Crystal & Symmetry & Case & Functional & Average volume per atom [Å3/atom] \\
\hline
Rb3NpO4 & P2/c & - & r2SCAN & 20.0 \\
ZnSbI & P21/m & - & PBEsol+D3 & 32.6 \\
Ti3Pd5 & P4/mmm & - & r2SCAN & 15.3 \\
La2VWN4 & P4/mmm & 1 + 1 superlattice & PET-OMat-S (machine-learned potential) & 14.1 \\
Sr3Mg2Zn2 & Pbcm & - & r2SCAN & 31.5 \\
Li2Ni5Si & Pbam & - & r2SCAN & 10.4 \\
Rb2AsCl3F2 & P-1 & - & r2SCAN+rVV10 & 24.0 \\
PdSi2 & I4/mcm & - & r2SCAN & 14.9 \\